First-principles data

Formula; Symmetry; Method; Remark; Result
GaAsCl8; P-4; r2SCAN+D4; -; net magnetic moment per formula unit 0.00 μB
CuMnTe2; I-42d; r2SCAN; -; magnetic moment 4.0 μB/formula unit
GeV4Te8; F-43m; r2SCAN; -; net magnetic moment 7.48 μB per formula unit
Mg5CdS6; P31m; r2SCAN+rVV10; -; net magnetic moment 0.00 μB/formula unit
Ga2SnSe3; R3m; r2SCAN+rVV10; -; net magnetic moment per formula unit 0.00 μB
C2CuN2Se2; C2/m; rVV10; -; magnetic moment 0.00 μB per formula unit
Y2ZrPt2; P4/mbm; r2SCAN; -; magnetic moment per formula unit 0.00 μB
Ga2V3O8; R-3m; r2SCAN+rVV10; the magnetic order is undecided; magnetic moment per formula unit 0.00 μB